Q: What does r2SCAN meta-GGA give for CrB-type HfAl (Cmcm)?
A: The unscreened intraband plasma energy is 4.81 eV, the minimum unscreened plasma energy over polarizations is 3.55 eV, the lowest bulk plasmon energy is 17.22 eV, the opaque-surface solar absorptance α_sol is 46 %, the luminous transmittance T_lum for a 10 nm thin film is 27 % and the hyperbolic window width is 0.00 eV.

Q: What does DD-RSH-CAM give for the point defect Si_N in CsC₂N₂I₃ (Pmmn) (site fraction 1/8)?
A: The computed energy gap between occupied and unoccupied states is 2.531 eV, the total spin moment ms of the cell is 1 μ_B and the maximum local spin moment is 0.338 μ_B.

Task: estimate the r2SCAN+D3(BJ)-ATM result for the point defect C_N in In₅AlNP₅ (P1) (site fraction 1/4) (remark: doubtful: it includes the strain energy of another functional's geometry).
Answer: substitutional energy 2.24 eV

Q: What does r2SCAN+U+rVV10 give for MnSnGeCl₆ (P-31c)?
A: The conduction-band effective mass parallel to the ab plane is 1.6 mₑ and the electron mass parallel to the c-axis is 0.82 mₑ.

Q: What does HSE06 with r2SCAN's spin-orbit shift give for monolayer GeI₂ stacked on monolayer HfNBr?
A: The computed bandgap of HfNBr is 2.97 eV and the computed bandgap of GeI₂ is 2.66 eV.

Task: estimate the HSE06 hybrid DFT result for titanium-vacancy-assisted migration of titanium-site silicon in TiO₂ (I4₁/amd) (anatase, net charge -4).
Answer: migration energy barrier along the [1 0 0] direction 2.36 eV and maximum saddle-point energy of jumps in which the solute moves 1.30 eV

Q: What does r2SCAN+rVV10 give for monolayer PtSe₂ stacked on monolayer antimonene?
A: The adhesion energy is 13.1 meV/Å², the interlayer separation is 3.58 Å and the interface dipole Δ is 0.133 eV.

Q: What does r2SCAN meta-GGA give for Sr₆CaSn(BO₃)₆ (R-3)?
A: The formation enthalpy is -2.96 eV atom⁻¹.

Q: What does r2SCAN and HSE06 give for Gd₃CdAlS₇ (P6₃) (remark: signs depend on the cell's orientation)?
A: The piezoelectric constant d14 is 1.8 pC/N, the piezoelectric constant d15 is 1.3 pC/N, the piezoelectric constant d31 is 2.8 pC/N and the piezoelectric constant d33 is -13.6 pC/N.

Task: estimate the r2SCANh result for Na₈Mg₂In₄SnGeTeSe₄S₁₁ (P1).
Answer: average volume per atom 21.6 Å³/atom

Task: estimate the r2SCAN meta-GGA result for CaAl (Cmcm).
Answer: Im ε_inter at ħω = 0.5 eV 12, Im ε_inter at ħω = 0.75 eV 14, Im ε_inter at ħω = 1 eV 22, Im ε_inter at ħω = 1.25 eV 27, Im ε_inter at ħω = 1.5 eV 30 and Im ε_inter at ħω = 2 eV 13

Task: estimate the PBEsol + spin-orbit coupling result for TaRu3 (I4/mmm).
Answer: high-energy cut-off of the phonon spectrum 29 meV